Computed values

In4Ga2As3Sb3 (#5); GGA-PBEsol; cell volume V: 701.5 Å³; number of atoms in the cell: 24
SrPbPI (#160); optB88-vdW; cell volume V (hexagonal axes, 12 atoms): 411.4 Å³
HgCd2STe2 (#156); Stillinger-Weber (force field); cell volume V (Z = 1): 183.7 Å³; volume per atom: 30.61 Å³
Sn2GeTe4 (#12); r²SCAN; cell volume V: 441.7 Å³; number of atoms in the cell: 14; volume per atom: 31.55 Å³
CaAuAl2 (#63); r²SCAN; cell volume V: 321.4 Å³; number of atoms in the cell: 16
bcc Nb; SevenNet-l3i5 (machine-learned potential); cell volume V (2 atoms): 36.62 Å³; volume per atom: 18.31 Å³
TiNi5Cu2 (I4/mmm); r²SCAN; cell volume V: 178.4 Å³; number of formula units Z: 2; volume per atom: 11.15 Å³
Hf4S5SeTe2 (#6); rev-vdW-DF2; cell volume V: 296.6 Å³; number of atoms in the cell: 12; volume per atom: 24.71 Å³
SnSiO4 (#13); PET-OMat-S (machine-learned potential); cell volume V: 119.8 Å³; number of atoms in the cell: 12
IrPt2NiSi4 (#6); PET-OMat-S (machine-learned potential); cell volume V: 115.1 Å³; number of atoms in the cell: 8; volume per atom: 14.38 Å³
Mg3Ag3Zn2 (Immm); PET-OMat-S (machine-learned potential); cell volume V (16 atoms): 283.2 Å³; volume per atom: 17.70 Å³
CdS (#187); optB88-vdW; cell volume V (2 atoms): 42.91 Å³; volume per atom: 21.45 Å³
MgMo2O4 (Fd-3m); r2SCAN+U+rVV10; cell volume V: 672.0 Å³; number of atoms in the cell: 56; volume per atom: 12.00 Å³
CsGeF5 (#42); GGA-PBE; cell volume V (28 atoms): 968.2 Å³
Mg5Au4Bi (#123); GGA-PBEsol; cell volume V: 190.8 Å³; number of atoms in the cell: 10
YOs2Si2 (#139); r²SCAN; cell volume V (Z = 2): 166.8 Å³
NaLi3Pa2Te6 (C2/m); r2SCAN+rVV10; cell volume V: 707.0 Å³; number of formula units Z: 2; volume per atom: 29.46 Å³
ZrW2O8 (#164); r2SCAN+D3(BJ); cell volume V (11 atoms): 176.1 Å³; volume per atom: 16.01 Å³
BaIn2SiSe2S4 (#43); HSE06+D3; cell volume V: 2377 Å³; number of atoms in the cell: 80
ZnCo3Sb4O14 (#173); r2SCAN+U; cell volume V (Z = 2): 564.5 Å³; volume per atom: 12.83 Å³
Ti4GeSbN2 (#187); r²SCAN; cell volume V: 109.6 Å³; number of atoms in the cell: 8; volume per atom: 13.70 Å³
Pt4Bi7Sb (R3); GGA-PBE; cell volume V (hexagonal axes): 942.3 Å³; number of formula units Z: 3
sulvanite-type Cu3NbS4; revPBE; cell volume V: 177.0 Å³; number of atoms in the cell: 8
Zr2Pd (#69); HSE06; cell volume V (Z = 4): 239.6 Å³
TiRu4Ga3 (I4/mmm); r²SCAN; cell volume V (16 atoms): 218.7 Å³
vulcanite CuTe (Pmmn); r2SCAN+D4; cell volume V (4 atoms): 91.36 Å³
Ga4P3Bi (#215); GFN1-xTB (tight binding); cell volume V: 206.5 Å³; number of formula units Z: 1
HfNbC2 (#123); PET-MAD-S 1.6 (machine-learned potential); cell volume V (4 atoms): 47.01 Å³; volume per atom: 11.75 Å³
AgIn5Se8 (P-42m); PET-MAD-S 1.6 (machine-learned potential); cell volume V (14 atoms): 405.9 Å³
SrAl2Te4 (#97); GGA-PBEsol; cell volume V: 446.9 Å³; number of atoms in the cell: 14
Ca2CuSi (#160); r²SCAN; cell volume V (hexagonal axes): 327.5 Å³; number of formula units Z: 3
Hf2NbN3 (Immm); HSE03+SOC; cell volume V: 135.0 Å³; number of formula units Z: 2; volume per atom: 11.25 Å³